DFT results

r2SCAN+D3(BJ) gives perovskite cesium cadmium fluoride a volume of the conventional unit cell of 89.47 Å³ and a number of formula units Z of 1. r²SCAN predicts that Eu₃B₂O₆F₃ in C2/c has a volume of the conventional unit cell (Z = 4) of 663.0 Å³. GGA-PBEsol gives Ga₃AlZn₄Sc₂ in C222 a unit-cell volume of 332.2 Å³ and a number of atoms in the cell of 20. SevenNet-0 (machine-learned potential) predicts that Cd₃SSe₂ in Cc has a unit-cell volume of 688.0 Å³, a number of atoms in the cell of 24 and a volume per atom of 28.67 Å³. SevenNet-l3i5 (machine-learned potential) predicts that TiHf₄N₅ in R3̄m has a unit cell volume (hexagonal axes) of 339.6 Å³, a number of formula units Z of 3 and a volume per atom of 11.32 Å³. GGA-PBEsol predicts that Bi₄Ca₄O₈IBrCl₂ in Cm has a unit cell volume of 777.9 Å³ and a number of formula units Z of 2. r2SCAN+rVV10 predicts that SrCoGe in P4/nmm has a conventional cell volume of 143.8 Å³ and a number of formula units Z of 2. GGA-PBEsol predicts that TaHf₂C₃ in P3̄m1 has a unit cell volume (Z = 1) of 70.46 Å³. r²SCAN predicts that alpha-lanthanum disulfide has a unit cell volume of 280.4 Å³ and a number of atoms in the cell of 12. GGA-PBEsol predicts that In₃Al₃Rh₂ in Pmc2₁ has a unit-cell volume of 288.8 Å³ and a number of formula units Z of 2. SOGGA predicts that ScIn2N3 in P-3m1 has a unit cell volume (6 atoms) of 72.11 Å³. r2SCAN+rVV10 predicts that CdI2-type magnesium iodide has a unit-cell volume (3 atoms) of 102.8 Å³. r²SCAN predicts that Zn₅Ni₆Zr in P2/m has a volume of the conventional unit cell (Z = 1) of 148.3 Å³. MACE-MPA-0 (machine-learned potential) predicts that AlNbO4 in P2/c has a volume of the unit cell (12 atoms) of 125.7 Å³. PET-OMat-S (machine-learned potential) gives antifluorite rubidium selenide a cell volume V (12 atoms) of 536.6 Å³. PBE+D3 predicts that theta-Al2O3 in C2/m has a volume of the unit cell of 189.6 Å³ and a number of atoms in the cell of 20.